DFT results

caesium hexachloroantimonate [C2/c] by r²SCAN+rVV10 -> shear modulus 7.8 GPa, Young's modulus (Y) 19.7 GPa, lateral contraction ratio ν 0.26, theoretical density 3.36 g/cm3, bulk modulus of elasticity 13.7 GPa, universal anisotropy index A^U 0.34